{"compound": "rock-salt RbI", "space_group": "Fm-3m", "method": "PBE+D3", "calculated smallest direct gap [eV]": 3.863, "expt.": "band gap 6.1 eV (rocksalt)"}
{"compound": "K2Te", "space_group": "Fm-3m", "method": "DFT (r2SCAN)", "calculated smallest direct gap [eV]": 2.653}
{"compound": "In3AlO6", "space_group": "R3", "system": "-3.6% biaxial strain in the (0001) plane", "method": "GW (G0W0@PBEsol)", "calculated smallest direct gap [eV]": 3.622}
{"compound": "rock-salt sodium fluoride", "system": "-1% uniaxial strain parallel to [111]", "method": "HSE06@PBE", "calculated smallest direct gap [eV]": 8.455, "expt.": "unstrained NaF (Fm-3m): band gap 11.5 eV (approximate value)"}
{"compound": "hexagonal diamond silicon", "method": "PBE0@PBE", "calculated smallest direct gap [eV]": 2.319, "expt.": "Si (Fd-3m): smallest direct gap 3.4 eV (298 K, at Γ)"}
{"compound": "Al2As3B", "space_group": "I-4m2", "system": "biaxial ε∥ = -1.5%, (110) plane", "method": "GW (G0W0@PBE)", "calculated smallest direct gap [eV]": 1.438}
{"compound": "Ga2In2O8Si", "space_group": "C2/m", "method": "DFT (PBEsol)", "calculated smallest direct gap [eV]": 1.531}
{"compound": "ScAuC", "space_group": "P63mc", "method": "LAK", "calculated smallest direct gap [eV]": 0.539}